Computed values

Co59B30Ta11 metallic glass by r²SCAN (remark: a learned potential made the glass) -> lattice vibrational entropy at 300 K 2.84 k_B per atom, zero-point energy per atom 54.3 meV per atom
a-Si0.7B0.24Al0.06O1.42N0.29 by r2SCAN+rVV10 (remark: a learned potential made the glass; the cells have voids) -> lattice vibrational entropy at 300 K 1.55 k_B per atom, zero-point energy per atom 111 meV per atom
a-Te87As13 by r2SCAN+rVV10 (remark: a learned potential made the glass) -> lattice vibrational entropy at 300 K 6.11 k_B per atom, zero-point energy per atom 17.1 meV per atom
amorphous C85H15 at 2.180 g/cm³ by r2SCAN+rVV10 (remark: a learned potential made the glass) -> lattice vibrational entropy at 300 K 0.619 k_B per atom, zero-point energy per atom 188 meV per atom
amorphous W75Al18Ta7 by r²SCAN (remark: a learned potential made the glass; some cells are partly ordered) -> lattice vibrational entropy at 300 K 4.20 k_B per atom, zero-point energy per atom 30.9 meV per atom
amorphous Mo72Ti16Y12 by r²SCAN (remark: a learned potential made the glass; some cells are partly ordered) -> lattice vibrational entropy at 300 K 4.20 k_B per atom, zero-point energy per atom 29.5 meV per atom
a-Te42Sb38As20 by r2SCAN+rVV10 (remark: a learned potential made the glass) -> lattice vibrational entropy at 300 K 5.79 k_B per atom, zero-point energy per atom 19.0 meV per atom
amorphous Si71B20Al9 oxynitride with 20% N by r2SCAN+rVV10 (remark: a learned potential made the glass) -> lattice vibrational entropy at 300 K 1.54 k_B per atom, zero-point energy per atom 110 meV per atom
a-Se60Si25Te15 by r2SCAN+rVV10 (remark: a learned potential made the glass) -> lattice vibrational entropy at 300 K 4.59 k_B per atom, zero-point energy per atom 34.8 meV per atom
a-Si0.85Al0.15O0.77N0.77 by r2SCAN+rVV10 (remark: a learned potential made the glass) -> lattice vibrational entropy at 300 K 1.38 k_B per atom, zero-point energy per atom 107 meV per atom
a-B0.58Ca0.37Al0.05O0.6N0.47 by r2SCAN+rVV10 (remark: a learned potential made the glass) -> lattice vibrational entropy at 300 K 1.82 k_B per atom, zero-point energy per atom 106 meV per atom
a-Ge50Te38Sn12 by r2SCAN+rVV10 (remark: a learned potential made the glass) -> lattice vibrational entropy at 300 K 5.26 k_B per atom, zero-point energy per atom 22.8 meV per atom
amorphous Sn64Zn36 oxide by r2SCAN+rVV10 (remark: a learned potential made the glass) -> lattice vibrational entropy at 300 K 2.49 k_B per atom, zero-point energy per atom 65.6 meV per atom
amorphous Si95H5 at 2.404 g/cm³ by r2SCAN+rVV10 (remark: a learned potential made the glass) -> lattice vibrational entropy at 300 K 2.41 k_B per atom, zero-point energy per atom 66.7 meV per atom
amorphous C65B29N6 at 2.743 g/cm³ by r2SCAN+rVV10 (remark: a learned potential made the glass) -> lattice vibrational entropy at 300 K 0.655 k_B per atom, zero-point energy per atom 152 meV per atom
Fe57B20Hf13Co10 metallic glass by r²SCAN (remark: a learned potential made the glass) -> lattice vibrational entropy at 300 K 3.21 k_B per atom, zero-point energy per atom 46.8 meV per atom
amorphous Hf52Ba48 oxide by r2SCAN+rVV10 (remark: a learned potential made the glass) -> lattice vibrational entropy at 300 K 3.14 k_B per atom, zero-point energy per atom 55.3 meV per atom
a-ZnO-GeO2-SnO2 (30 mol% GeO2 and 16 mol% SnO2, balance ZnO) by r2SCAN+rVV10 (remark: a learned potential made the glass) -> lattice vibrational entropy at 300 K 2.53 k_B per atom, zero-point energy per atom 67.5 meV per atom
a-Ge34Sb34Te32 by r2SCAN+rVV10 (remark: a learned potential made the glass) -> lattice vibrational entropy at 300 K 5.42 k_B per atom, zero-point energy per atom 21.4 meV per atom
a-Si0.54Mg0.46O0.8N0.49 by r2SCAN+rVV10 (remark: a learned potential made the glass) -> lattice vibrational entropy at 300 K 1.64 k_B per atom, zero-point energy per atom 94.3 meV per atom
a-Sn0.1Ge0.5Sb0.1Te0.3 by r2SCAN+rVV10 (remark: a learned potential made the glass) -> lattice vibrational entropy at 300 K 5.17 k_B per atom, zero-point energy per atom 23.4 meV per atom
a-Sn0.8Zn0.2O1.8 by r2SCAN+rVV10 (remark: a learned potential made the glass) -> lattice vibrational entropy at 300 K 2.43 k_B per atom, zero-point energy per atom 67.2 meV per atom
amorphous C42H29Si29 at 2.034 g/cm³ by r2SCAN+rVV10 (remark: a learned potential made the glass) -> lattice vibrational entropy at 300 K 1.011 k_B per atom, zero-point energy per atom 160 meV per atom
a-Zr0.67Si0.33O1.41N0.4 by r2SCAN+rVV10 (remark: a learned potential made the glass) -> lattice vibrational entropy at 300 K 2.03 k_B per atom, zero-point energy per atom 80.8 meV per atom
a-Zr0.59Hf0.41O2 by r2SCAN+rVV10 (remark: a learned potential made the glass) -> lattice vibrational entropy at 300 K 2.33 k_B per atom, zero-point energy per atom 67.8 meV per atom
Co53Hf18Ni17Fe12 metallic glass by r²SCAN (remark: a learned potential made the glass) -> lattice vibrational entropy at 300 K 3.87 k_B per atom, zero-point energy per atom 33.3 meV per atom
Ti58Ca24Si12W6 metallic glass by r²SCAN (remark: a learned potential made the glass; the alloy has partly unmixed) -> lattice vibrational entropy at 300 K 3.90 k_B per atom, zero-point energy per atom 33.6 meV per atom
amorphous Hf77Ti12Si11 oxide by r2SCAN+rVV10 (remark: a learned potential made the glass) -> lattice vibrational entropy at 300 K 2.32 k_B per atom, zero-point energy per atom 72.6 meV per atom
a-ZrO2-La2O3-SiO2-HfO2 (22.5 mol% SiO2, 15.7 mol% HfO2 and 12.4 mol% La2O3, balance ZrO2) by r2SCAN+rVV10 (remark: a learned potential made the glass) -> lattice vibrational entropy at 300 K 2.35 k_B per atom, zero-point energy per atom 71.8 meV per atom
a-B2O3-ZnO-Al2O3-CaO (31.9 mol% ZnO, 23.2 mol% CaO and 12.3 mol% Al2O3, balance B2O3) by r2SCAN+rVV10 (remark: a learned potential made the glass) -> lattice vibrational entropy at 300 K 1.95 k_B per atom, zero-point energy per atom 98.8 meV per atom
a-As41Te41Ge18 by r2SCAN+rVV10 (remark: a learned potential made the glass) -> lattice vibrational entropy at 300 K 5.21 k_B per atom, zero-point energy per atom 23.8 meV per atom
a-Al2O3-ZrO2-HfO2 (39.4 mol% ZrO2 and 14.6 mol% HfO2, balance Al2O3) by r2SCAN+rVV10 (remark: a learned potential made the glass) -> lattice vibrational entropy at 300 K 1.85 k_B per atom, zero-point energy per atom 81.9 meV per atom